Simulation summary

Bi2S3 (space group R-3c), holes; r2SCAN+SOC (remark: The undoped crystal's own electrons and holes change the coefficient by 10 μV/K or more up to 10¹⁸ per cm³ at 600 K and up to 10¹⁹ at 900 K, and the second set's often at heavier doping and lower temperature too. Those values hang on the gap, and on giving electrons and holes the same relaxation time. r2SCAN usually makes a gap too narrow. HSE06 gives these bands a gap of 0.86 eV); peak relaxation-time-normalized power factor at 300 K 5.1 ×10¹⁰ W/(m K² s); peak relaxation-time-normalized power factor at 600 K 11 ×10¹⁰ W/(m K² s); peak relaxation-time-normalized power factor at 900 K 18 ×10¹⁰ W/(m K² s)